| Crystal | Symmetry | Case | Theory | Remark | Result | experiment |
|---|---|---|---|---|---|---|
| cubic Cd3HgSe4 | P-43m, cubic | p-type transport | r2SCAN + SOC | The undoped crystal's own electrons and holes change the coefficient by 10 μV/K or more up to 10¹⁸ per cm³ at 600 K and up to 10¹⁹ at 900 K, and the second set's often at heavier doping and lower temperature too. Those values, of which some even have their sign reversed, hang on the gap, and on giving electrons and holes the same relaxation time. r2SCAN usually makes a gap too narrow. HSE06 gives these bands a gap of 0.94 eV | thermopower at 300 K for a doping level of 1e+18 cm⁻³ 501 μV/K; thermopower at 300 K for a doping level of 1e+19 cm⁻³ 305 μV/K; thermopower at 300 K for a doping level of 1e+20 cm⁻³ 134 μV/K; thermopower at 300 K for a doping level of 1e+21 cm⁻³ 48 μV/K | - |
| tetragonal Ru2TbGe2 | I4/mmm, tetragonal | - | r2SCAN meta-GGA | - | Tb 5d partial density of states at the Fermi level per eV per Tb atom 0.51; Ru 4d partial density of states at the Fermi level per eV per Ru atom 0.57; Ge 4s partial density of states at the Fermi level per eV per Ge atom 0.028; Ge 4p partial density of states at the Fermi level per eV per Ge atom 0.16 | - |
| orthorhombic SiWO5 | Amm2, orthorhombic | - | DFT (PBEsol) | - | formation energy per atom -2.14 eV atom⁻¹ | - |
| monoclinic MnSe2O8 | C2/m, monoclinic | - | r2SCAN+rVV10 | without LO-TO splitting | highest Γ-point phonon frequency 1018 cm⁻¹ | - |
| tetragonal BiInPt2Ti2 | I-42d, tetragonal | 300 K | r2SCAN meta-GGA | - | 50% thermal conductivity accumulation frequency at 100 nm grain size 54 cm⁻¹; 90% thermal conductivity accumulation frequency at 100 nm grain size 108 cm⁻¹ | - |
| rhombohedral Zn2Ag2RbBr7 | R32, rhombohedral | - | r2SCAN+rVV10 | - | shortest Zn–Br bond length 2.40 Å; shortest Ag–Br bond length 2.60 Å; shortest Rb–Br bond length 3.38 Å | - |
| orthorhombic TlNbTi2 (010) | Cmcm, orthorhombic | - | r2SCAN meta-GGA | - | E_vac − E_F 4.58 eV | - |
| orthorhombic CoTc2 (010) | Cmcm, orthorhombic | - | r2SCAN meta-GGA | - | surface energy per unit area 2.82 J m-2 | - |
| orthorhombic InMgYS4 | Imma, orthorhombic | chromium dopant on a magnesium site, growth conditions giving the lowest defect formation energy | r2SCAN with HSE06 band edges | further charges may be stable | energy of formation for net charge +1 with the electron chemical potential at the VBM -1.48 eV | - |
| tetragonal Sn3La5 (211) | I4/mcm, tetragonal | outermost layer La, subsurface La and La | r2SCAN meta-GGA | - | E_vac − E_F 2.63 eV | - |
| orthorhombic MgSb2 | Immm, orthorhombic | - | r2SCAN+rVV10 | - | interband ε_2 at 3 eV 16; interband ε_2 at 5 eV 5.7 | - |
| orthorhombic IrNi4Fe | Cmmm, orthorhombic | - | r2SCAN meta-GGA | - | logarithmic derivative of the magnetic moment with respect to volume 0.53; modulus of hydrostatic compression 230 GPa | - |
| alpha-Al2O3 | - | chlorine dopant on an oxygen site neighboring a nitrogen dopant on an oxygen site | HSE06 hybrid DFT | - | E_b (Fermi energy at mid-gap, energy released on pairing) 0.61 eV; E_b (neutral pair from neutral constituents, energy released on pairing) 5.78 eV | - |
| tetragonal Tl5Po2Cl | I4/mcm, tetragonal | - | r2SCAN+rVV10 | - | total DOS at the Fermi energy calculated with SOC 0.014 per eV per atom | - |
| tetragonal GaAgMg2 | P4/mmm, tetragonal | - | r2SCAN meta-GGA | - | ρλ along the worst axis 11.0 ×10⁻¹⁶ Ω m² | - |
| trigonal CuRbGeF6 | P312, trigonal | - | r2SCAN meta-GGA | - | formation energy per atom -2.46 eV atom⁻¹ | - |
| BiICl2 | C2/m | - | r2SCAN+rVV10 | - | electron effective mass perpendicular to the bc plane 0.50 m_e; electron effective mass along [010] 0.61 m_e; electron effective mass m_e* along the c direction 2.4 m_e | - |
| tetragonal IrMgBa | P4/nmm, tetragonal | - | r2SCAN meta-GGA | - | mean Ba Bader volume 28.8 Å³; mean Mg Bader volume 6.5 Å³; mean Ir Bader volume 40.7 Å³ | - |
| cubic K2SiF6 | Fm-3m, cubic | - | r2SCAN shifted to the HSE06 gap | - | n(0) 1.37; ε_∞ 1.88; n(589 nm) 1.37; Abbe's number 140; direct absorption onset at α = 1 μm⁻¹ 10.60 eV; theoretical blueshift of the absorption onset from the bandgap 0.68 eV | refractive index = 1.34 (hieratite, at 589 nm) |
| trigonal Mn2IBr2F | P3m1, trigonal | - | HSE06 hybrid DFT | - | theoretical E_gap 2.63 eV | - |
| orthorhombic MoFeCsO5 | Pna2_1, orthorhombic | - | r2SCAN meta-GGA | - | crystal density 4.35 g/cm3; energy relative to the most stable decomposition products 60 meV/atom; cohesion energy 5.16 eV atom⁻¹ | - |
| tetragonal Ga6PdCa | P4/mmm, tetragonal | lattice parameters set to CaPdAl6 values | DFT (PBEsol) | - | lowest ω_opt(Γ) (< 0 if imaginary) 59.37 cm⁻¹ | - |
| orthorhombic MgScTiCSn | Pmmm, orthorhombic | [010] axis strained uniaxially by +1.5% | DFT-LDA | - | D(E) averaged from about 0.2 eV below to about 0.2 eV above E_F 0.585 states/eV per atom; strain energy 2.093 meV/atom; tension-positive uniaxial stress 2.642 GPa | - |
| orthorhombic Ca3SrGe2 | Pmc2_1, orthorhombic | lanthanum dopant on a calcium site, 2b position, fractional coordinates 0.5, 0.43, 0.04 | r2SCAN with HSE06 band edges | - | unpaired electron number in the q = +1 state 0.00; unpaired electron number in the q = 0 state 1 | - |